Computed values

Q: What does rVV10 give for Sn2ZnNa2S6 [No. 43]?
A: The volume of the conventional unit cell (88 atoms) is 2265 Å³.

Task: estimate the r²SCAN+rVV10 result for ZrLiTe2 [No. 164].
Answer: volume of the conventional unit cell 98.76 Å³ and number of atoms in the cell 4

Q: What does PBEsol give for BaSrPb2Sb2O [Imm2]?
A: The volume of the conventional unit cell (Z = 2) is 413.9 Å³ and the volume per atom is 29.56 Å³.

Q: What does PBEsol give for LaCo2B2 [I4/mmm]?
A: The volume of the conventional unit cell (10 atoms) is 128.7 Å³ and the volume per atom is 12.87 Å³.

Q: What does r²SCAN+rVV10 give for YKS2 [No. 166]?
A: The volume of the conventional unit cell (hexagonal axes, Z = 3) is 305.9 Å³ and the volume per atom is 25.49 Å³.

Q: What does HSE06 give for Zr2WN3 [C2/m]?
A: The volume of the conventional unit cell is 134.1 Å³, the number of formula units Z is 2 and the volume per atom is 11.18 Å³.

Task: estimate the r2SCAN result for InRb2KCl6 [No. 148].
Answer: volume of the conventional unit cell (hexagonal axes) 952.2 Å³, number of atoms in the cell 30 and volume per atom 31.74 Å³

Q: What does PBE give for Ge3N4 [No. 220]?
A: The volume of the conventional unit cell is 324.8 Å³, the number of formula units Z is 4 and the volume per atom is 11.60 Å³.

Q: What does LDA give for tetragonal TiPbO3 (remark: doubtful: it relaxed to a cell whose proportions differ from the given one's by over 8%)?
A: The volume of the conventional unit cell is 59.54 Å³ and the number of formula units Z is 1.

Task: estimate the r2SCAN result for Y3Cu2 [Cmmm].
Answer: volume of the conventional unit cell (10 atoms) 241.9 Å³ and volume per atom 24.19 Å³

Task: estimate the r2SCAN result for ordered Mg0.5Zn0.5Se [No. 26].
Answer: volume of the conventional unit cell 196.2 Å³, number of atoms in the cell 8 and volume per atom 24.52 Å³

Q: What does PBEsol give for TiRuO4 [P21/c]?
A: The volume of the conventional unit cell (Z = 2) is 113.9 Å³ and the volume per atom is 9.495 Å³.

Task: estimate the r2SCAN result for CuLi2IrH6 [P-3m1].
Answer: volume of the conventional unit cell 96.16 Å³, number of atoms in the cell 10 and volume per atom 9.616 Å³

Task: estimate the PBEsol result for TaLuMg2O6 [No. 123].
Answer: volume of the conventional unit cell 133.6 Å³ and number of formula units Z 1

Q: What does MS-B86bl give for InHf3N [No. 221]?
A: The volume of the conventional unit cell (5 atoms) is 87.67 Å³ and the volume per atom is 17.53 Å³.

Q: What does r²SCAN+rVV10 give for BCl3 [P63/m]?
A: The volume of the conventional unit cell is 198.4 Å³, the number of atoms in the cell is 8 and the volume per atom is 24.80 Å³.